Computed values

crystal & space group & theory & result \\
\hline
monoclinic Zr$_2$V$_4$Si$_3$C$_3$ & C2/c & r²SCAN & cell volume (Z = 4) 593.3 Å³ \\
trigonal In$_2$GaPAs$_2$ & P3m1 & PBE & cell volume (Z = 1) 159.6 Å³; volume per atom 26.59 Å³ \\
Fe2PaF11 & Ibam & r2SCAN+U & cell volume (56 atoms) 745.9 Å³; volume per atom 13.32 Å³ \\
monoclinic SbBO$_3$ & Pc & rev-vdW-DF2 & cell volume 136.3 Å³; number of formula units Z 2 \\
Ca4ZnIn & C2/c & r²SCAN & cell volume 760.6 Å³; number of formula units Z 4 \\
orthorhombic Hf$_6$ReW$_2$Pt$_3$ & Cmmm & HSE06 & cell volume 432.3 Å³; number of atoms in the cell 24; volume per atom 18.01 Å³ \\
monoclinic W$_3$Pt & P2/m & BEEF-vdW & cell volume (Z = 1) 64.56 Å³; volume per atom 16.14 Å³ \\
monoclinic AgScMoO$_5$ & C2/m & r²SCAN & cell volume 523.5 Å³; number of formula units Z 4 \\
rhombohedral ordered Sn$_{0.5}$Ge$_{2.5}$N$_4$ & R$\bar{3}$m & PET-OMat-S+D3(BJ) (machine-learned potential) & cell volume (hexagonal axes, 42 atoms) 444.4 Å³; volume per atom 10.58 Å³ \\
hexagonal KPbP & P6$_3$mc & r²SCAN & cell volume 188.3 Å³; number of atoms in the cell 6 \\
TaNbSi & Fmmm & PET-MAD-S 1.6 (machine-learned potential) & cell volume (24 atoms) 387.6 Å³; volume per atom 16.15 Å³ \\
monoclinic Nb$_2$VC$_3$ & C2/m & r²SCAN & cell volume 254.6 Å³; number of formula units Z 4; volume per atom 10.61 Å³ \\